Computed values

At the DFT-r2SCAN level, trigonal CMoNRe3 [P3m1] shows a net magnetic moment of 0.00 μB per formula unit.
According to r²SCAN+rVV10, Zn2InCrS5 [Cm] has a net magnetic moment of 0.00 μB per formula unit.
At the r²SCAN+rVV10 level, rhombohedral As4Ca7Cd4Te5 [R-3m] shows a total spin moment per formula unit of 0.00 μB.
According to DFT-r2SCAN, rhombohedral Mg2O6SbSc [R-3] has a total magnetization of 0.00 μB per formula unit.
At the DFT-r2SCAN level, orthorhombic AgCoN2Sr2 [Pmmm] shows a total magnetic moment per formula unit of 0.00 μB.
According to r²SCAN+rVV10, orthorhombic CrO3 [Cmcm] has a total magnetic moment of 0.00 μB/formula unit.
According to DFT-HSE06, orthorhombic BFe [Cmcm] has a total spin moment of 2.63 μB/formula unit.
At the r²SCAN+rVV10 level, orthorhombic CuGa2La [Cmcm] shows a magnetic moment of 0.00 μB/formula unit.
According to DFT-r2SCAN, triclinic H10O16SV8 [P-1] (remark: the magnetic order is undecided) has a magnetic moment per formula unit of 16.00 μB.
At the DFT-PBE level, tetragonal B2EuIr2 [I4/mmm] shows a magnetic moment of 6.86 μB per formula unit.
According to r²SCAN+U, tetragonal AgF6MnRb2 [I4/mmm] has a net moment of 4.0 μB/formula unit.
At the DFT-r2SCAN level, rhombohedral As2KPd3 [R-3m] shows a total spin moment of 0.00 μB per formula unit.
According to DFT-HSE06, Fe2Ge3O8 [P4332] (remark: the magnetic order is undecided) has a magnetic moment of 0.00 μB per formula unit.
According to DFT-r2SCAN, Sc4N3H3 [C2/m] has a total magnetization per formula unit of 0.00 μ_B.
According to DFT-r2SCAN, monoclinic NaO4Pd2 [Pm] has a total magnetic moment per formula unit of 0.00 μB.
According to DFT-r2SCAN, orthorhombic Al5Ce2Ga [Amm2] has a total magnetization per formula unit of 0.00 μ_B.